| crystal | space group | case | theory | remark | result | experiment |
|---|---|---|---|---|---|---|
| SSeZn₂ | P4̄m2, tetragonal | (001) plane strained biaxially by +4.5% | GGA-PBEsol | doubtful | direction-averaged optical dielectric constant 6.915; zero-frequency electronic refractive index (directional average) 2.630 | - |
| zinc-blende CdTe | - | at 1.5 GPa | GGA-PBEsol | doubtful | direction-averaged optical dielectric constant 9.277; zero-frequency electronic refractive index (directional average) 3.046 | CdTe (F-43m) at ambient pressure: refractive index = 2.74 (single crystal, average index); CdTe (zincblende, F-43m) at ambient pressure: electronic permittivity = 7.18 |
| CdSnTe₃Zn | P3m1, trigonal | - | GGA-PBEsol | doubtful | direction-averaged optical dielectric constant 10.78; zero-frequency electronic refractive index (directional average) 3.284 | - |
| O₄ScTa | Cmmm, orthorhombic | - | GGA-PBEsol | - | direction-averaged optical dielectric constant 5.354 | - |
| InN₄Sc₂Y | I4/mmm, tetragonal | - | GGA-PBEsol | doubtful | direction-averaged optical dielectric constant 10.41 | - |
| diamond cubic Si | Fd-3m | at 4.5 GPa | GGA-PBEsol | - | direction-averaged optical dielectric constant 13.24; mean κ_lat (T = 300 K) 124.0 W m⁻¹ K⁻¹; average lattice thermal conductivity of the isotopically pure crystal at room temperature 131.1 W m⁻¹ K⁻¹; zero-frequency electronic refractive index (directional average) 3.639; refractive index difference ne − no 0.000 | Si (Fd-3m) at ambient pressure: electronic permittivity = 11.6 (single crystal, n squared in transparent region below 1.1 eV), refractive index = 3.5 (mid-infrared); Si (diamond, Fd-3m) at ambient pressure: thermal conductivity = 1.5 W/(cm K), or 150 W/(m K) |
| Li₂NbO₆Ta | R3̄, rhombohedral | - | GGA-PBEsol | - | direction-averaged optical dielectric constant 5.906; zero-frequency electronic refractive index (directional average) 2.430; refractive index difference ne − no 0.110 | - |
| K₂NbO₆Ta | Fm3̄m, cubic | - | GGA-PBEsol | - | direction-averaged optical dielectric constant 5.986; zero-frequency electronic refractive index (directional average) 2.446; refractive index difference ne − no 0.000 | KTa0.5Nb0.5O3 (alloy): refractive index = 2.275 (film, at 488 nm) |
| Ca₄O₃S | Pm3̄m, cubic | - | GGA-PBEsol | - | direction-averaged optical dielectric constant 4.403; zero-frequency electronic refractive index (directional average) 2.098; refractive index difference ne − no 0.000 | - |
| CdSeTe₂Zn₂ | I4̄m2, tetragonal | - | GGA-PBEsol | doubtful | direction-averaged optical dielectric constant 9.082; mean κ_lat (T = 300 K) 4.712 W m⁻¹ K⁻¹; in-plane (⊥ c) lattice thermal conductivity at room temperature 5.242 W m⁻¹ K⁻¹; average lattice thermal conductivity of the isotopically pure crystal at room temperature 4.813 W m⁻¹ K⁻¹; zero-frequency electronic refractive index (directional average) 3.014 | - |
| PbS₂SeZn₂ | I4̄m2, tetragonal | - | GGA-PBEsol | doubtful | direction-averaged optical dielectric constant 7.716; zero-frequency electronic refractive index (directional average) 2.778 | - |
| fluorite O₂Ti | - | - | GGA-PBEsol | - | direction-averaged optical dielectric constant 10.03; zero-frequency electronic refractive index (directional average) 3.166; refractive index difference ne − no 0.000 | O2Ti (anatase, I41/amd): refractive index = 2.554 (at 589 nm); O2Ti (rutile, P42/mnm): electronic permittivity = 7.37 (weighted mean over directions), size of the birefringence = 0.287 (at 589 nm) |
| Ba₄OS₃ | Pm3̄m, cubic | - | GGA-PBEsol | - | direction-averaged optical dielectric constant 4.989; zero-frequency electronic refractive index (directional average) 2.233; refractive index difference ne − no 0.000 | - |
| Cu2O | Pn-3m | at 10 GPa | GGA-PBEsol | doubtful | direction-averaged optical dielectric constant 11.13; zero-frequency electronic refractive index (directional average) 3.336 | Cu2O (Pn-3m) at ambient pressure: electronic permittivity = 6.46; Cu2O (cuprite, Pn-3m) at ambient pressure: refractive index = 2.849 (red light) |
| Ba₃PbSe₄ | Pm3̄m, cubic | - | GGA-PBEsol | - | direction-averaged optical dielectric constant 7.880; zero-frequency electronic refractive index (directional average) 2.807; refractive index difference ne − no 0.000 | - |